Simulation summary

## cristobalite-type BPO4 (I-4), gap: G0W0
the Bethe-Salpeter equation (on r2SCAN's bands) results
binding energy of the lowest singlet exciton by the Bethe-Salpeter equation: 1.386 eV
height of the first bright exciton above the lowest singlet: 673 meV
separation of the lowest singlet from the first that isn't dark: 564 meV
height of the lowest singlet exciton above the lowest triplet: 457.4 meV